Nb2TaC3 (space group P-3m1) was studied in r2SCAN meta-GGA, where its electronic density of states near the Fermi level (within about 0.2 eV) equals 0.309 states/eV per atom, its arithmetic mean of the Voigt and Reuss shear moduli equals 216.7 GPa, its Hill-averaged Young's modulus equals 530.4 GPa, its C11 equals 596.4 GPa, its C12 equals 165.8 GPa and its C13 equals 198.3 GPa.